First-principles data

In the lab, Dy2O3 (Ia-3) shows a = 10.66 Å (cubic). cubic Dy2O3 was studied in PBEsol, where its lattice parameter a equals 10.545 angstrom. Within r2SCAN+rVV10, Fm-3m Ca(111) on I4/mmm In(101) is found to have an ideal work of separation (W_sep) of 1.54 J m-2, a minimum distance across the interface d_min of 3.11 angstrom and a contact potential difference (CPD) of -0.767 eV. Within HSE06, monoclinic (H3O)Sc(H5O2)F5·2H2O (space group Pc, no. 7) is found to have a calculated VBM–CBM gap of 8.29 eV. Within r2SCAN, tetragonal RbNa3Li12Si4O16 (space group I4/m, no. 87) is found to have a frequency of the strongest IR mode of 960 1/cm, an IR intensity of the most intense mode of 2487 km/mol, a total infrared absorption intensity of 17351 km/mol and a highest polar LO phonon frequency of 1022 1/cm. A (100)-oriented surface of orthorhombic RbBaTaS4 (space group Pnma, no. 62) (S (out of BaS) termination above Ba, from the bulk band edges) was studied in r2SCAN+rVV10, where its conduction band minimum below the vacuum level equals 2.03 eV. orthorhombic K2VBr2F4 (space group Fmmm, no. 69) was studied in HSE06, where its magnitude of the largest V magnetic moment within atomic spheres equals 0.78 μ_B. monoclinic Cr2Ni6Ru (space group C2/m, no. 12) was studied in r2SCAN, where its chromium electric field gradient (V_zz) equals -0.89 ×10²¹ V/m², its EFG asymmetry parameter η at the Cr site equals 0.39, its absolute value of eQV_zz/h at the chromium nucleus equals 3.24 MHz, its highest NQR transition frequency for Cr equals 1.66 MHz, its ruthenium electric field gradient (V_zz) equals -5.09 ×10²¹ V/m² and its EFG asymmetry parameter η at the Ru site equals 0.34. tetragonal PtZn8 (space group I4/mmm, no. 139) was studied in r2SCAN+D3(BJ)+SOC, where its near-Fermi-level density of states (DOS, window half-width ≈ 0.4 eV) equals 0.243 states/eV per atom. trigonal BaYbCu2P2 (space group P-3m1, no. 164) was studied in r2SCAN, where its magnetic moment per atom equals 0.00 μ_B/atom. tetragonal NbPtAuZn (space group P4mm, no. 99) was studied in r2SCAN, where its cell volume per atom equals 15.8 Å³ per atom. Within r2SCAN, orthorhombic GdSi (space group Pnma, no. 62) is found to have a stiffness coefficient c44 of 58.5 GPa, a stiffness coefficient c55 of 59.6 GPa and a stiffness coefficient c66 of 91.2 GPa. Within PBEsol, trigonal NiAuSn2 (space group P-3m1, no. 164) is found to have a cell volume per atom of 19.2 Å³ per atom.